First-principles data

Compound; Space group; System; Method; Lowest zone-centre optic mode frequency (negative when imaginary) [cm^-1]
TiSe3; Cmcm; on the lattice of TiS3; rVV10; 58.06
HfS6Ti2; R-3; -; HSE06+D3; 74.07
Br4ClISc2; Cm; -; LDA; 51.52
NbRh5Zr6; Immm; -; GGA-PBEsol; 78.29